First-principles data

1. Ta4CrMn (space group P4/mmm): DFT-r2SCAN modulus of the manganese nuclear quadrupole coupling e²Qq/h 7.52 MHz, maximum manganese nuclear quadrupole resonance (NQR) frequency 2.26 MHz
2. Ni(SCN)2 (space group C2/m): r2SCAN+rVV10 modulus of the sulfur nuclear quadrupole coupling e²Qq/h 34.4 MHz, maximum sulfur nuclear quadrupole resonance (NQR) frequency 17.3 MHz
3. As₂Cu₂Mg (space group I4/mmm, #139): DFT-r2SCAN modulus of the copper nuclear quadrupole coupling e²Qq/h 5.19 MHz, maximum copper nuclear quadrupole resonance (NQR) frequency 2.59 MHz, V_zz(As) 11.6 ×10²¹ V/m², (V_xx − V_yy)/V_zz at the As site 0.00, modulus of the arsenic nuclear quadrupole coupling e²Qq/h 86.9 MHz, maximum arsenic nuclear quadrupole resonance (NQR) frequency 43.4 MHz
4. BaGa₄O₈Sr (space group P-31m, #162): DFT-r2SCAN modulus of the strontium nuclear quadrupole coupling e²Qq/h 58.9 MHz, maximum strontium nuclear quadrupole resonance (NQR) frequency 9.81 MHz, V_zz(Ga) 1.49 ×10²¹ V/m², (V_xx − V_yy)/V_zz at the Ga site 0.00, modulus of the gallium nuclear quadrupole coupling e²Qq/h 6.16 MHz, maximum gallium nuclear quadrupole resonance (NQR) frequency 3.08 MHz
5. TiPtBi (space group R-3m): r2SCAN+rVV10 modulus of the bismuth nuclear quadrupole coupling e²Qq/h 124 MHz, maximum bismuth nuclear quadrupole resonance (NQR) frequency 20.7 MHz
6. BCaH₃NiO₁₀P₂ (space group C2/c, #15): r2SCAN+U modulus of the nickel nuclear quadrupole coupling e²Qq/h 3.97 MHz, maximum nickel nuclear quadrupole resonance (NQR) frequency 2.05 MHz, V_zz(B) -0.79 ×10²¹ V/m², (V_xx − V_yy)/V_zz at the B site 0.83, modulus of the boron nuclear quadrupole coupling e²Qq/h 0.773 MHz, maximum boron nuclear quadrupole resonance (NQR) frequency 0.428 MHz
7. K₂S₆UZr (space group P2₁/c, #14): r2SCAN+rVV10 modulus of the zirconium nuclear quadrupole coupling e²Qq/h 0.569 MHz, maximum zirconium nuclear quadrupole resonance (NQR) frequency 0.157 MHz
8. HfZrGeC (space group P-6m2): DFT-r2SCAN modulus of the zirconium nuclear quadrupole coupling e²Qq/h 4.51 MHz, maximum zirconium nuclear quadrupole resonance (NQR) frequency 1.35 MHz, V_zz(C) 0.14 ×10²¹ V/m², (V_xx − V_yy)/V_zz at the C site 0.00
9. Nb₄Ta₄W (space group I4/mmm, #139): DFT-r2SCAN modulus of the niobium nuclear quadrupole coupling e²Qq/h 7.41 MHz, maximum niobium nuclear quadrupole resonance (NQR) frequency 1.22 MHz, V_zz(W) -1.68 ×10²¹ V/m², (V_xx − V_yy)/V_zz at the W site 0.00
10. InScZn (space group P6₃mc, #186): DFT-r2SCAN modulus of the zinc nuclear quadrupole coupling e²Qq/h 6.44 MHz, maximum zinc nuclear quadrupole resonance (NQR) frequency 1.93 MHz, V_zz(In) 6.43 ×10²¹ V/m², (V_xx − V_yy)/V_zz at the In site 0.00, modulus of the indium nuclear quadrupole coupling e²Qq/h 120 MHz, maximum indium nuclear quadrupole resonance (NQR) frequency 20.0 MHz
11. BaZn₂ (space group Imma, #74): DFT-r2SCAN modulus of the zinc nuclear quadrupole coupling e²Qq/h 7.02 MHz, maximum zinc nuclear quadrupole resonance (NQR) frequency 1.97 MHz
12. LiBaRh2As2 (space group P-3m1): DFT-r2SCAN modulus of the arsenic nuclear quadrupole coupling e²Qq/h 36.3 MHz, maximum arsenic nuclear quadrupole resonance (NQR) frequency 18.1 MHz
13. Cr₁₄MoV (space group Cmmm, #65): DFT-r2SCAN modulus of the molybdenum nuclear quadrupole coupling e²Qq/h 1.10 MHz, maximum molybdenum nuclear quadrupole resonance (NQR) frequency 0.317 MHz
14. HfTiZn₂ (space group P4/mmm, #123): DFT-r2SCAN modulus of the titanium nuclear quadrupole coupling e²Qq/h 16.6 MHz, maximum titanium nuclear quadrupole resonance (NQR) frequency 3.56 MHz, V_zz(Zn) -3.94 ×10²¹ V/m², (V_xx − V_yy)/V_zz at the Zn site 0.27, modulus of the zinc nuclear quadrupole coupling e²Qq/h 11.6 MHz, maximum zinc nuclear quadrupole resonance (NQR) frequency 3.43 MHz
15. AlLaMg (space group P-62m, #189): DFT-r2SCAN modulus of the magnesium nuclear quadrupole coupling e²Qq/h 1.57 MHz, maximum magnesium nuclear quadrupole resonance (NQR) frequency 0.457 MHz
16. NiS (space group P63/m): DFT-r2SCAN modulus of the sulfur nuclear quadrupole coupling e²Qq/h 4.60 MHz, maximum sulfur nuclear quadrupole resonance (NQR) frequency 2.60 MHz